Compound & Space group & Functional & Net magnetic moment [μB per formula unit] \\
\hline
strontium aluminum antimonide Sr₃AlSb₃ & Pnma & r²SCAN+rVV10 & 0.00 \\